Simulation summary

r2SCAN+rVV10 and r2SCAN predicts that C14H20Cl2N2Na2O7S2 (C2, no. 5) (remark: signs depend on the cell's orientation) has a piezoelectric stress coefficient (e14) of 0.00 C/m², a piezoelectric stress coefficient (e16) of 0.02 C/m², a piezoelectric stress coefficient (e21) of 0.08 C/m², a piezoelectric stress coefficient (e22) of -0.02 C/m², a piezoelectric stress coefficient (e23) of -0.05 C/m² and a piezoelectric stress coefficient (e25) of -0.03 C/m².

r²SCAN gives Zn2OSe (I-42d, no. 122) (remark: signs depend on the cell's orientation) a piezoelectric stress coefficient (e14) of -0.34 C/m² and a piezoelectric stress coefficient (e36) of -0.28 C/m².

r²SCAN gives TaO(PO4) (Cc) (remark: signs depend on the cell's orientation) a piezoelectric stress coefficient (e11) of 0.10 C/m², a piezoelectric stress coefficient (e12) of -0.30 C/m², a piezoelectric stress coefficient (e13) of 4.03 C/m², a piezoelectric stress coefficient (e15) of 3.13 C/m², a piezoelectric stress coefficient (e24) of 0.00 C/m² and a piezoelectric stress coefficient (e26) of -0.01 C/m².

r²SCAN gives Pb3ZrTi2O9 (Cm) (remark: signs depend on the cell's orientation) a piezoelectric stress coefficient (e31) of -3.66 C/m², a piezoelectric stress coefficient (e32) of -1.40 C/m², a piezoelectric stress coefficient (e33) of 3.30 C/m² and a piezoelectric stress coefficient (e35) of 6.19 C/m².

r²SCAN gives InAg2AsS4 (P1, no. 1) (remark: signs depend on the cell's orientation) a piezoelectric stress coefficient (e11) of 0.93 C/m², a piezoelectric stress coefficient (e12) of -0.04 C/m², a piezoelectric stress coefficient (e13) of 0.28 C/m², a piezoelectric stress coefficient (e14) of 0.26 C/m², a piezoelectric stress coefficient (e15) of 0.48 C/m² and a piezoelectric stress coefficient (e16) of 0.16 C/m².

r²SCAN predicts that GeRuSe (Pmn2_1, no. 31) (remark: signs depend on the cell's orientation) has a piezoelectric stress coefficient (e15) of 0.10 C/m², a piezoelectric stress coefficient (e24) of 0.63 C/m², a piezoelectric stress coefficient (e31) of 0.31 C/m², a piezoelectric stress coefficient (e32) of 0.56 C/m² and a piezoelectric stress coefficient (e33) of 0.77 C/m².

r²SCAN predicts that Li8N2Te (I4_1md, no. 109) (remark: signs depend on the cell's orientation) has a piezoelectric stress coefficient (e15) of 0.43 C/m², a piezoelectric stress coefficient (e31) of 0.12 C/m² and a piezoelectric stress coefficient (e33) of 0.05 C/m².

r²SCAN predicts that gehlenite Al2Ca2SiO7 (remark: signs depend on the cell's orientation) has a piezoelectric stress coefficient (e14) of 0.37 C/m² and a piezoelectric stress coefficient (e36) of 0.05 C/m².

r²SCAN predicts that the magnesium cadmium zinc sulfide MgCdZn2S4 (I-42m, no. 121) (remark: signs depend on the cell's orientation) has a piezoelectric stress coefficient (e14) of 0.26 C/m² and a piezoelectric stress coefficient (e36) of 0.18 C/m².